iron(II) molybdate (FeMoO₄) (space group #88); DFT-r2SCAN; cell volume: 261.4 Å³; number of atoms in the cell: 24
KO₂RbZn (space group #107); DFT-r2SCAN; cell volume: 217.0 Å³; number of formula units Z: 2
CdMgTe₂ (space group #123); SCAN; cell volume: 108.5 Å³; number of formula units Z: 1
AgCu₂InSe₄ (space group #121); DFT-PBEsol; cell volume: 369.6 Å³; number of formula units Z: 2
CaYAl2Si2 (space group C2/m); DFT-PBEsol; cell volume: 246.5 Å³; number of formula units Z: 2
C₄Si₃Zr (space group #156); DFT-PBEsol; cell volume (16 atoms): 187.3 Å³; volume per atom: 11.71 Å³
Br₆LiRb₂W (space group #187); DFT-r2SCAN; cell volume (Z = 2): 620.4 Å³
2H-CuO₂Sc (space group #194); PET-MAD-S 1.6 (machine-learned potential); cell volume (Z = 2): 101.6 Å³; volume per atom: 12.70 Å³